| compound | symmetry | method | result |
|---|---|---|---|
| Mg3ZrAg4 | P4/mmm | r²SCAN | states at the Fermi level per eV per atom of its element (Zr 4d) 1.15; states at the Fermi level per eV per atom of its element (Ag 4d) 0.042 |
| Zn₃Pd₄Y | R-3m, no. 166 | r²SCAN | states at the Fermi level per eV per atom of its element (Y 4d) 0.64; states at the Fermi level per eV per atom of its element (Pd 4d) 0.20; states at the Fermi level per eV per atom of its element (Zn 3d) 0.008 |
| CuY₂ | Pnma, no. 62 | r²SCAN | states at the Fermi level per eV per atom of its element (Y 4d) 0.93; states at the Fermi level per eV per atom of its element (Cu 3d) 0.080 |
| FeMoVTa | F-43m, no. 216 | r²SCAN | states at the Fermi level per eV per atom of its element (Ta 5d) 0.42; states at the Fermi level per eV per atom of its element (V 3d) 0.61; states at the Fermi level per eV per atom of its element (Mo 4d) 0.33; states at the Fermi level per eV per atom of its element (Fe 3d) 0.60 |
| Ga₂Cu₃Sr₂ | C2/m, no. 12 | r²SCAN | states at the Fermi level per eV per atom of its element (Sr 4d) 0.64; states at the Fermi level per eV per atom of its element (Cu 3d) 0.12; states at the Fermi level per eV per atom of its element (Ga 4s) 0.024; states at the Fermi level per eV per atom of its element (Ga 4p) 0.68 |
| Pd₃NiTi₂HfAs₄ | Pm, no. 6 | r²SCAN | states at the Fermi level per eV per atom of its element (Hf 5d) 0.16; states at the Fermi level per eV per atom of its element (Ti 3d) 0.45; states at the Fermi level per eV per atom of its element (Ni 3d) 0.17; states at the Fermi level per eV per atom of its element (Pd 4d) 0.076; states at the Fermi level per eV per atom of its element (As 4s) 0.004; states at the Fermi level per eV per atom of its element (As 4p) 0.069 |
| Cu₃CaCs₂F₁₂ | R-3m, no. 166 | r²SCAN | states at the Fermi level per eV per atom of its element (Ca 3d) 0.002; states at the Fermi level per eV per atom of its element (Cu 3d) 0.83; states at the Fermi level per eV per atom of its element (F 2p) 0.11 |
| PtIrSc₂ | P4/mmm, no. 123 | r²SCAN | states at the Fermi level per eV per atom of its element (Sc 3d) 0.30; states at the Fermi level per eV per atom of its element (Ir 5d) 0.32; states at the Fermi level per eV per atom of its element (Pt 5d) 0.27 |
| Sn₂PdMg | Cmcm, no. 63 | r²SCAN | states at the Fermi level per eV per atom of its element (Pd 4d) 0.20; states at the Fermi level per eV per atom of its element (Sn 5s) 0.13; states at the Fermi level per eV per atom of its element (Sn 5p) 0.30 |
| ZnNi₂Nb | Fm-3m, no. 225 | r²SCAN | states at the Fermi level per eV per atom of its element (Nb 4d) 1.49; states at the Fermi level per eV per atom of its element (Ni 3d) 0.97; states at the Fermi level per eV per atom of its element (Zn 3d) 0.015 |
| NiLaGeSi₂ | I4mm, no. 107 | r²SCAN | states at the Fermi level per eV per atom of its element (La 5d) 0.18; states at the Fermi level per eV per atom of its element (La 4f) 0.081; states at the Fermi level per eV per atom of its element (Ni 3d) 0.17; states at the Fermi level per eV per atom of its element (Ge 4s) 0.013; states at the Fermi level per eV per atom of its element (Ge 4p) 0.16; states at the Fermi level per eV per atom of its element (Si 3p) 0.14 |
| Pd₂Ni₂TiZr₂As₄ | Pm, no. 6 | r²SCAN | states at the Fermi level per eV per atom of its element (Zr 4d) 0.23; states at the Fermi level per eV per atom of its element (Ti 3d) 0.47; states at the Fermi level per eV per atom of its element (Ni 3d) 0.16; states at the Fermi level per eV per atom of its element (Pd 4d) 0.069; states at the Fermi level per eV per atom of its element (As 4s) 0.004; states at the Fermi level per eV per atom of its element (As 4p) 0.063 |